When tetragonal Y2Rh5Zn2In (space group P4/mbm, No. 127) is calculated with r2SCAN meta-GGA, the average Y Bader charge is 1.74 e, the average Rh Bader charge is -0.82 e, the average Zn Bader charge is 0.07 e and the average In Bader charge is 0.48 e.
We ran r2SCAN meta-GGA on La4PtGa3 (space group Pmm2) and found that its average La Bader charge is 1.29 e, its average Pt Bader charge is -1.77 e and its average Ga Bader charge is -1.12 e.
When trigonal KPbScBr6 (space group P-31c, No. 163) is calculated with r2SCAN+rVV10, the average K Bader charge is 0.86 e, the average Pb Bader charge is 1.22 e, the average Sc Bader charge is 1.93 e and the average Br Bader charge is -0.67 e.
When Rb2KPbF8 (space group P2/m) is calculated with r2SCAN meta-GGA, the average Rb Bader charge is 0.92 e, the average K Bader charge is 0.91 e, the average Pb Bader charge is 2.49 e and the average F Bader charge is -0.66 e.
We ran r2SCAN meta-GGA on Rh2ZnGa (space group Fm-3m) and found that its average Rh Bader charge is -0.58 e, its average Zn Bader charge is 0.51 e and its average Ga Bader charge is 0.64 e.
We ran r2SCAN meta-GGA on cubic La2CuIn (space group Fm-3m, No. 225) and found that its average La Bader charge is 1.25 e, its average Cu Bader charge is -0.99 e and its average In Bader charge is -1.51 e.
When triclinic IrP2O7 (space group P-1, No. 2) is calculated with r2SCAN meta-GGA, the average Ir Bader charge is 2.01 e, the average P Bader charge is 3.88 e and the average O Bader charge is -1.40 e.
We ran r2SCAN meta-GGA on cubic LaPt4Au (space group F-43m, No. 216) and found that its average La Bader charge is 1.72 e, its average Pt Bader charge is -0.38 e and its average Au Bader charge is -0.22 e.
When Ba2Pt6CuSi (space group R-3m) is calculated with r2SCAN meta-GGA, the average Ba Bader charge is 1.37 e, the average Pt Bader charge is -0.70 e, the average Cu Bader charge is 0.15 e and the average Si Bader charge is 1.33 e.
When monoclinic Ag5Zn2Ga12 (space group C2/m, No. 12) is calculated with r2SCAN meta-GGA, the average Ag Bader charge is -0.39 e, the average Zn Bader charge is 0.16 e and the average Ga Bader charge is 0.14 e.
We ran r2SCAN meta-GGA on tetragonal BaScMgSn2 (space group I-4m2, No. 119) and found that its average Ba Bader charge is 1.25 e, its average Sc Bader charge is 1.40 e, its average Mg Bader charge is 1.42 e and its average Sn Bader charge is -2.03 e.
When tetragonal BaEuFe2O5 (space group P4/mmm, No. 123) is calculated with r2SCAN+U, the average Ba Bader charge is 1.56 e, the average Eu Bader charge is 1.88 e, the average Fe Bader charge is 1.67 e and the average O Bader charge is -1.36 e.
When Hf8Co3Cu (space group C222) is calculated with r2SCAN meta-GGA, the average Hf Bader charge is 0.89 e, the average Co Bader charge is -1.83 e and the average Cu Bader charge is -1.61 e.
When MgHfPd6 (space group P4/mmm) is calculated with r2SCAN meta-GGA, the average Mg Bader charge is 1.61 e, the average Hf Bader charge is 1.86 e and the average Pd Bader charge is -0.58 e.
We ran r2SCAN+U on tetragonal CoGaWO6 (space group P42nm, No. 102) and found that its average Co Bader charge is 1.60 e, its average Ga Bader charge is 2.06 e, its average W Bader charge is 3.25 e and its average O Bader charge is -1.15 e.
We ran r2SCAN+U on Na3Mg2NpO6 (space group C2/m) and found that its average Na Bader charge is 0.86 e, its average Mg Bader charge is 1.75 e, its average Np Bader charge is 2.58 e and its average O Bader charge is -1.44 e.